{"formula": "hexagonal Sb2Te", "xc": "r2SCAN+rVV10", "dNN(Sb–Sb) [Å]": 2.92, "minimum antimony–tellurium bond distance d_min [Å]": 3.01}
{"formula": "Y5GaAl2", "sg": "I4/mcm", "xc": "DFT-r2SCAN", "mean net atomic charge of Y from Bader analysis [e]": 1.32, "mean net atomic charge of Ga from Bader analysis [e]": -2.54, "mean net atomic charge of Al from Bader analysis [e]": -2.01}
{"formula": "BaLu2O4 (410)", "sg": "Pnma, no. 62", "xc": "DFT-r2SCAN", "surface energy γ [J/m^2]": 1.2}
{"formula": "Ca5Pt4Au", "sg": "P4/mmm, no. 123", "xc": "DFT-r2SCAN", "ωp [eV]": 4.55, "rms Fermi velocity ⟨v_F²⟩^(1/2) [×10⁵ m/s]": 9.53, "electrical resistivity times electron MFP [×10⁻¹⁶ Ω m²]": 23.9, "smallest principal plasma frequency [eV]": 4.11, "Drude plasma energy (maximum over directions) [eV]": 4.75, "electrical resistivity times electron mean free path (ρ·λ) for transport along the best axis [×10⁻¹⁶ Ω m²]": 22.0}
{"formula": "CsCr3V2Se8", "sg": "C2/m, no. 12", "xc": "DFT-r2SCAN", "conduction-band effective mass at 3° from [10−1] [m_0]": 0.95, "effective electron mass at 25° to the ab-plane normal [m_0]": 2.6, "effective mass of electrons along the crystallographic b axis [m_0]": 3.7}
{"formula": "Fe5Pd3", "sg": "P-1", "xc": "DFT-r2SCAN", "E_f [eV per atom]": -0.1}
{"formula": "AsSe2", "sg": "C2, no. 5", "xc": "derived from diffusion Monte Carlo on cohesion (with LDA's fixed nodes) and from the RPA on formation and cohesion (on r2SCAN's orbitals)", "RPA underestimation of the cohesive energy [eV per atom]": 0.17}
{"formula": "CaCd2Sb2 (10-11)", "sg": "P-3m1, no. 164", "xc": "DFT-r2SCAN", "surface ionization potential [eV]": 4.1}
{"formula": "Ca4Fe9O17", "sg": "P1", "xc": "r2SCAN+U shifted to the HSE06 gap", "calculated absorption threshold measured from the band-gap energy [eV]": 1.07, "lowest photon energy with direct absorption coefficient α_dir ≥ 10 μm⁻¹ [eV]": 3.01, "α at 589 nm (direct transitions only) [per μm]": 3.8, "ideal solar cell efficiency for a 0.5 μm thick absorber with direct absorption only [%]": 7.3}
{"formula": "Y2HfN3", "sg": "P-3m1, no. 164", "xc": "Ziman's formula (on r2SCAN's electron-phonon coupling, with PBEsol's spin-orbit correction)", "phonon-limited TCR at room temperature (r2SCAN, including any SOC correction) [% per K]": 0.467}
{"formula": "a-Co0.61Ga0.2Zr0.19", "xc": "DFT-r2SCAN", "remark": "a learned potential made the glass", "mass per unit volume [g/cm3]": 8.166, "energy of formation [eV per atom]": -0.138}
{"formula": "BaBi2O4", "sg": "C2/m", "case": "electrons", "xc": "r2SCAN + spin-orbit coupling", "S at carrier concentration 1e+18 cm⁻³ and T = 300 K [uV/K]": -518, "S at carrier concentration 1e+19 cm⁻³ and T = 300 K [uV/K]": -322, "S at carrier concentration 1e+20 cm⁻³ and T = 300 K [uV/K]": -145, "S at carrier concentration 1e+21 cm⁻³ and T = 300 K [uV/K]": -23}
{"formula": "CaCuSb", "sg": "P6_3/mmc, no. 194", "case": "electrons as charge carriers", "xc": "r2SCAN + spin-orbit coupling", "remark": "The undoped crystal's own electrons and holes change the coefficient by 10 μV/K or more up to 10²⁰ per cm³ at 300 K, up to 10²¹ at 600 K and up to 10²¹ at 900 K, and the second set's often at heavier doping and lower temperature too. Those values hang on the overlap, and on giving electrons and holes the same relaxation time. r2SCAN can close a real gap. HSE06 gives these bands a gap of 0.11 eV", "S at carrier concentration 1e+18 cm⁻³ and T = 900 K [uV/K]": -11, "S at carrier concentration 1e+19 cm⁻³ and T = 900 K [uV/K]": -17, "S at carrier concentration 1e+20 cm⁻³ and T = 900 K [uV/K]": -74, "S at carrier concentration 1e+21 cm⁻³ and T = 900 K [uV/K]": -166}
{"formula": "monoclinic Y2MoO6", "case": "valence-band holes", "xc": "r2SCAN + spin-orbit coupling", "maximum power factor divided by relaxation time at room temperature [×10¹⁰ W/(m K² s)]": 8.9, "maximum power factor divided by relaxation time at 600 K [×10¹⁰ W/(m K² s)]": 12, "maximum power factor divided by relaxation time at 900 K [×10¹⁰ W/(m K² s)]": 14}
{"formula": "KNaCaMg5Si8O22F2", "sg": "C2, no. 5", "xc": "DFT-r2SCAN", "E_f [eV per atom]": -3.1}
{"formula": "La4ZnAl", "sg": "C2/m", "xc": "DFT-r2SCAN", "mean net atomic charge of La from Bader analysis [e]": 0.67, "mean net atomic charge of Zn from Bader analysis [e]": -1.28, "mean net atomic charge of Al from Bader analysis [e]": -1.40}
{"formula": "Li2MnH5", "sg": "Pmn2_1, no. 31", "xc": "DFT-r2SCAN", "formation energy relative to the convex hull [meV atom⁻¹]": 43, "cohesive energy [eV per atom]": 2.47, "crystal density [g/cm3]": 2.25}
{"formula": "Zr2V4Zn3N3", "sg": "C2/c, no. 15", "xc": "DFT-r2SCAN", "ωp [eV]": 2.02, "rms Fermi velocity ⟨v_F²⟩^(1/2) [×10⁵ m/s]": 2.07, "electrical resistivity times electron MFP [×10⁻¹⁶ Ω m²]": 26.8, "smallest principal plasma frequency [eV]": 1.83, "Drude plasma energy (maximum over directions) [eV]": 2.16, "electrical resistivity times electron mean free path (ρ·λ) for transport along the best axis [×10⁻¹⁶ Ω m²]": 23.4}
{"formula": "olivine-type Mg2SiS4", "xc": "DFT-r2SCAN", "average vibrational frequency of the magnesium atoms [1/cm]": 223, "average vibrational frequency of the silicon atoms [1/cm]": 396, "average vibrational frequency of the sulfur atoms [1/cm]": 255}
{"formula": "Ag2NiRhF8", "sg": "P2/m", "case": "(10-1) surface, ending in 2 F over 2 F and Ag2NiRh", "xc": "DFT-r2SCAN", "surface energy γ [J/m^2]": 0.2}
{"formula": "Na2BiInCl6", "sg": "R3", "xc": "DFT-HSE06", "calculated energy band gap [eV]": 3.8}
{"formula": "Ca2Co", "sg": "C2/m", "xc": "r2SCAN+rVV10", "remark": "metallic, and in good metals electrons carry most of the heat", "Pugh ratio (K/G)": 1.67, "speed of longitudinal sound waves [km s⁻¹]": 3.77, "transverse speed of sound [km s⁻¹]": 2.17, "average elastic wave velocity vm [km s⁻¹]": 2.41, "Debye characteristic temperature [K]": 232, "amorphous limit of the lattice thermal conductivity [W m-1 K-1]": 0.47}
{"formula": "YPo", "sg": "Fm-3m", "xc": "r2SCAN+rVV10", "remark": "One compound that might be among its lowest competing phases, Y8Po3 (structure by analogy, space group C2/m, with 44 atoms in its primitive cell), went uncalculated, so the energy above the hull may be too low", "formation energy relative to the convex hull [meV atom⁻¹]": 79}
{"formula": "P4_2/mnm CoGa3(100) on top of Pm-3m ScPt(110)", "xc": "r2SCAN+rVV10", "W_sep [J/m^2]": 2.44, "shortest nearest-neighbor distance across the interface [Å]": 2.51, "work function of CoGa3 minus that of ScPt [eV]": 0.90}
{"formula": "Sr4AgAs", "sg": "P2/m", "case": "on the lattice of Ba4AgAs", "xc": "r2SCAN+D3(BJ)", "near-Fermi-level density of states (DOS, window half-width ≈ 0.2 eV) [states/eV per atom]": 0.682}
{"formula": "Ca2GeSe4", "sg": "Pnma", "xc": "r2SCAN+rVV10", "mean atomic volume [Å³/atom]": 29}
{"formula": "LaNdAl2O6", "sg": "P4/nbm, no. 125", "xc": "DFT-r2SCAN", "remark": "4f moments left out", "net magnetization [μB/atom]": 0.0}
{"formula": "Pd3Au2Al2", "sg": "C2/m, no. 12", "xc": "DFT-r2SCAN", "CIELAB lightness L*": 79, "CIELAB a* (+ red, − green)": 3, "CIELAB b* (+ yellow, − blue)": 8, "CIELAB chroma C*": 8}
{"formula": "V2SiP2S2", "sg": "P-6m2, no. 187", "xc": "DFT (LDA)", "mean atomic volume [Å³/atom]": 16}
{"formula": "Na3PrPm2S6", "sg": "C2/m, no. 12", "xc": "DFT-r2SCAN", "mean atomic volume [Å³/atom]": 24}
{"formula": "Hg2CdZnTe4", "sg": "I-4, no. 82", "xc": "DFT (LDA)", "elastic stiffness constant C44 [GPa]": 23.67, "Voigt-Reuss-Hill Poisson ratio ν_VRH": 0.341, "polycrystalline longitudinal elastic wave velocity vl [km s⁻¹]": 3.171, "vt (polycrystal) [km s⁻¹]": 1.556, "ΘD (elastic) [K]": 163.9}
{"formula": "SrCrF6", "sg": "R-3, no. 148", "xc": "r2SCAN+rVV10", "calculated energy band gap [eV]": 0.7}